formula, space group, system, functional, remark, substitution energy [eV]
CdInAlO4, #74, "Ga_Cd center, 1 of 4 replaced", vdW-DF2, doubtful: it includes the strain energy of another functional's geometry, 0.3
ordered Hf0.5Ti0.5O2, #12, "Zr_Hf center, 1 of 6 replaced", PET-OMAD-S+D3(BJ) (machine-learned potential), -, 0.4
tantalum(IV) selenide, -, "P_Se center in a sheet, 1 of 24 replaced", r2SCAN, doubtful: it includes the strain energy of another functional's geometry, 1.4
lithium hydride, #225, "Mg_Li center, 1 of 27 replaced", PBEsol, doubtful, 1.7
MgGeN2, P3m1, "Al substituting for Ge, 1 in 9", PBE, -, -1.5
zirconium(III) chloride, #193, "W_Zr center, 1 of 6 replaced", TPSS, doubtful: it includes the strain energy of another functional's geometry, 5.1
ordered In0.5Ga0.5P0.5As0.5, #160, "Cd_Ga center, 1 of 7 replaced", PBEsol, -, 0.6
TaW2N3, #155, "Ti_Ta center, +2% biaxial strain in the (0001) plane, 1/4 doping", r2SCAN, doubtful: it includes the strain energy of another functional's geometry, -2.1
ordered CdSe0.5Te0.5, #156, "Sb_Se center, 1 of 9 replaced", LDA, -, 1.8
Al3As2Sb, #44, "Ge_Sb center, 1 of 5 replaced", PET-OMat-S (machine-learned potential), -, 0.7
B1 scandium(III) nitride, -, "C_N center, 1 of 16 replaced", PBEsol, -, 4.2
CuGaSiO4, #9, "Pb_Cu center, 1 of 6 replaced", vdW-DF-cx, doubtful: it includes the strain energy of another functional's geometry, -0.1